First-principles data

Q: What does r2SCAN meta-GGA give for the europium vanadium oxide Eu2V2O7 [C2/m, #12]?
A: The number of electrons in occupied 5d states per Eu atom is 0.9, the occupied Eu 5d band centre relative to EF is -5.55 eV, the number of electrons in occupied 4f states per Eu atom is 6.7, the occupied Eu 4f band centre relative to EF is -0.31 eV, the number of electrons in occupied 3d states per V atom is 3.0 and the occupied V 3d band centre relative to EF is -5.98 eV.